Task: estimate the r2SCAN+rVV10 result for C$_{17}$H$_{15}$IO$_{2}$S [P$\bar{1}$, triclinic].
Answer: conventional cell volume 734.4 Å³, number of formula units Z 2 and volume per atom 10.20 Å³

Task: estimate the r2SCAN+rVV10 result for beryllium fluoride [Cm, monoclinic].
Answer: conventional cell volume 1113 Å³ and number of formula units Z 24

Q: What does DFT-r2SCAN give for La$_{2}$InGa$_{2}$ [P4/mbm, tetragonal]?
A: The conventional cell volume is 265.2 Å³ and the number of formula units Z is 2.

Q: What does PET-OMAD-S (machine-learned potential) give for Pt$_{2}$Sn$_{5}$ [R$\bar{3}$m, rhombohedral]?
A: The conventional cell volume (hexagonal axes, Z = 3) is 490.5 Å³.

Task: estimate the DFT-r2SCAN result for zinc hexafluorogermanate [P$\bar{3}$1c, trigonal].
Answer: conventional cell volume 183.5 Å³ and number of formula units Z 2

Q: What does DFT (LDA) give for AgW$_{3}$ [Fm$\bar{3}$m, cubic]?
A: The conventional cell volume (16 atoms) is 248.9 Å³.

Task: estimate the DFT-PBEsol result for WPt [P4/nmm, tetragonal].
Answer: conventional cell volume (Z = 2) 61.20 Å³ and volume per atom 15.30 Å³

Q: What does DFT-PBE give for LaMgIr$_{2}$Si [P4/nmm, tetragonal]?
A: The conventional cell volume (10 atoms) is 196.5 Å³.